Computed values

At the strained cells' stresses (r²SCAN+rVV10) level, LiZr2Ir2CuSn2 [R3m] (temperature: 600, bands: hse06, carriers: holes, doping: 19) shows an AMSET input longitudinal modulus of 232 GPa.